* As2CaSrZn(1 0 0) surface (space group No. 36), 8.5 Å film: HSE06 surface energy 0.9 J m-2
* MgIn2Ga6 (space group P6/mmm): r2SCAN Fermi-level density of states 0.33 per eV per atom
* AgF5Zr (space group No. 71): HSE06 high-frequency dielectric constant 2.16, refractive index n 1.47, optical anisotropy Δn 0.039, reflectance in the transparent region below the gap 0.036, clamped-ion polarisability 8.31 Å³ per formula unit
* AlSe2Ta4Te6 (space group No. 44): r2SCAN+rVV10 mean atoms-in-molecules (AIM) charge on Al 1.98 e, mean atoms-in-molecules (AIM) charge on Ta 1.27 e, mean atoms-in-molecules (AIM) charge on Te -0.89 e, mean atoms-in-molecules (AIM) charge on Se -0.88 e
* Ruddlesden-Popper strontium orthotitanate (space group No. 139), +1.5% biaxial strain in the (110) plane, other dimensions held: HSE06 calculated Eg (direct) 3.693 eV, strain energy Es 5.489 meV/atom, mean in-plane stress (negative in compression) 4.586 GPa
* antifluorite potassium hexachloroplatinate, electron carriers: r2SCAN + SOC peak τ-scaled power factor σS²/τ at 300 K 9.6 ×10¹⁰ W/(m K² s), peak τ-scaled power factor σS²/τ at 600 K 24 ×10¹⁰ W/(m K² s), peak τ-scaled power factor σS²/τ at 900 K 35 ×10¹⁰ W/(m K² s)
* ScTaO4 (space group C2/c): r2SCAN distance between the nearest tantalum and oxygen atoms 1.87 Å, distance between the nearest scandium and oxygen atoms 2.12 Å
* F6Fr2Np (space group No. 164): r2SCAN+U Np magnetic moment 2.58 μB
* Al2Co3Sc (space group No. 164): r2SCAN Fermi-level DOS projected onto Sc 3d orbitals (per eV per Sc atom) 0.21, Fermi-level DOS projected onto Co 3d orbitals (per eV per Co atom) 0.43, Fermi-level DOS projected onto Al 3p orbitals (per eV per Al atom) 0.17
* Fe3Ge2 (space group P-6m2): r2SCAN hyperbolic bandwidth 0.00 eV, mean imaginary part of the interband dielectric function from 800 to 2500 nm 27
* AsO3Sc (space group No. 160): SCAN volume 14 Å^3/atom
* bertrandite Be4H2O9Si2: r2SCAN, Reuss's bound, as under hydrostatic pressure bulk modulus 72 GPa [experiment: bulk modulus 70 GPa (bertrandite, single crystal, isothermal, static compression)]